First-principles data

HfO2 (Pca21), S migration by the interstitial mechanism, polar orthorhombic, charge -2; HSE06; migration barrier (along [0 0 1]) 1.15 eV
3C-silicon carbide, bromine hopping between interstitial positions, q = +1; HSE06 (remark: r2SCAN's barrier changed by -0.31 eV from the smaller supercell to the larger, so it may not be converged in the cell's size; In r2SCAN a form with the displaced host atom further from the guest, or the host further rearranged, lies up to 0.4 eV below the lowest compact form; this method missed its lab check); migration barrier (in all three dimensions) 1.49 eV
stannite Cu₂CoSiS₄, copper hopping between interstitial positions, ion charge: 1, path: the easiest; HSE06 on a learned potential's paths; migration barrier 0.29 eV
zinc-blende boron arsenide, potassium hopping between interstitial positions, q = +1; r2SCAN (remark: this method missed its lab check); migration barrier (in all three dimensions) 1.27 eV
α-zinc borate phosphate, zinc vacancy hopping, ion charge: 2, path: the easiest; HSE06 on a learned potential's paths; migration barrier 0.79 eV
zinc-blende boron nitride, ruthenium hopping between interstitial positions, q = +2; HSE06; migration barrier (in all three dimensions) 3.87 eV
zinc-blende gallium antimonide, hydrogen hopping between interstitial positions, q = +1; HSE06; migration barrier (in all three dimensions) 0.54 eV
zinc-blende ZnS, hafnium hopping between interstitial positions, q = +2; RPA+ on HSE06's orbitals (remark: this method missed its lab check); migration barrier (in all three dimensions) 0.69 eV
zinc-blende ZnTe, diffusion of the Se_{Te}-V_{Te} complex, q = 0; r2SCAN; migration barrier (in all three dimensions) 2.02 eV; top of the highest hop in which the guest moves 1.77 eV
zinc-blende cadmium telluride, potassium hopping between interstitial positions, q = +1; HSE06 (remark: this method missed its lab check); migration barrier (in all three dimensions) 0.96 eV
ZnSe (F-43m), Ag migration by the interstitial mechanism, zinc-blende, charge +1; HSE06; migration barrier (in all three dimensions) 0.34 eV
benitoite-type BaSi₄O₉, barium hopping between interstitial positions, ion charge: 2, path: the easiest; r²SCAN on a learned potential's paths; migration barrier 3.73 eV
In2O3, Ti migration by the vacancy mechanism, bixbyite, on In's site, paired with a vacancy of In, charge -2; r2SCAN (remark: The lowest form's or the saddle's largest moves, in the smaller cell and then in HSE06, add up to over 0.8 Å, so HSE06's value is less sure; this method missed its lab check); migration barrier (in all three dimensions) 2.62 eV
β-silicon nitride, manganese hopping between interstitial positions, q = +2, unpaired electrons: 5; r2SCAN; migration barrier (along [0 0 1]) 0.02 eV
Ni (Fm-3m), Mn migration by the vacancy mechanism, fcc, on Ni's site, paired with a vacancy of Ni; r2SCAN; migration barrier (in all three dimensions) 1.23 eV; top of the highest hop in which the guest moves 0.81 eV; activation energy of diffusion 2.74 eV; vacancy formation energy 1.52 eV; solute-vacancy binding energy (positive if they attract) 0.01 eV [experiment: Ni (Fm-3m): activation energy of diffusion 2.9097 eV (for Mn, low concentration)]
zinc-blende gallium phosphide, platinum hopping between interstitial positions, q = 0; HSE06; migration barrier (in all three dimensions) 0.76 eV